[PBEsol] Hf2TiGeO8 [P2]: volume of the conventional unit cell (Z = 1) = 149.9 Å³
[r²SCAN] rhombohedral Ga₅Ge₂Bi [R3̄m]: unit cell volume (hexagonal axes, 240 atoms) = 6108 Å³